Computed values

r²SCAN gives cubic Cs2LiFe(CN)6 (space group Fm-3m) a local magnetic moment on Fe of 0.87 μ_B.

r²SCAN+rVV10 predicts that monoclinic Ti2SbSe6 (space group C2/m) has a Bader volume averaged over Ti sites of 9.7 Å³, a Bader volume averaged over Sb sites of 18.6 Å³ and a Bader volume averaged over Se sites of 30.1 Å³.